Computed values

orthorhombic Gd₇LuO₁₂ (I2₁2₁2₁, #24) | r2SCAN | field gradient Vzz (Lu): -10.3 ×10²¹ V/m² | field gradient's asymmetry (Lu): 0.03 | quadrupole coupling size (Lu): 872 MHz | highest NQR line (Lu): 187 MHz
BaMg2Zn9 (R-3m) | r2SCAN | absorption of a small sphere in water (400 to 700 nm): 8.3 μm²/μm³ | absorption of a small sphere in water (700 to 1350 nm): 2.8 μm²/μm³
hexagonal Sn₄C₂AsSe (P6̄m2, #187) | r2SCAN | density of states within about 0.2 eV of the Fermi level: 0.211 states/eV per atom
rhombohedral Fe₄Co₈Al₃Si (R3̄m, #166) | r2SCAN | mean Bader charge (Fe): 0.29 e | mean Bader charge (Co): -0.89 e | mean Bader charge (Al): 1.95 e | mean Bader charge (Si): 0.13 e
monoclinic RbK₂MnBr₆ (P2₁/c, #14) | r2SCAN+U+rVV10 | magnetisation: 0.14 T
orthorhombic NiPtO₄ (Cmmm, #65) | HSE06 | theoretical band gap: 0.0 eV
Ca2Zn3AlGe4 (P-4m2) | r2SCAN | bulk modulus: 68 GPa
tetragonal TiTa₅Mn₄ (P4/mmm, #123) | r2SCAN | elastic constant (C11): 450 GPa | elastic constant (C12): 117 GPa | elastic constant (C13): 133 GPa | elastic constant (C33): 365 GPa | elastic constant (C44): 97.6 GPa | elastic constant (C66): 83.2 GPa